Calculated properties

strontium bismuth oxide (Sr4Bi2O) (I4/mmm); r2SCAN+rVV10; mean Bader basin volume V_Bader of Sr 20.7 Å³; mean Bader basin volume V_Bader of Bi 58.8 Å³; mean Bader basin volume V_Bader of O 17.7 Å³
lanthanum scandium silicide (La2Sc3Si4) (Pnma); r2SCAN; mean Bader basin volume V_Bader of La 23.2 Å³; mean Bader basin volume V_Bader of Sc 12.4 Å³; mean Bader basin volume V_Bader of Si 29.0 Å³